DFT results

| Compound | Space group | Functional | Result |
|---|---|---|---|
| EuNpO4 | C2/c | r2SCAN+U | unit cell volume (24 atoms) 321.8 Å³ |
| Hg3Au2S4 | C222 | r2SCAN+rVV10 | unit cell volume (18 atoms) 443.7 Å³; volume per atom 24.65 Å³ |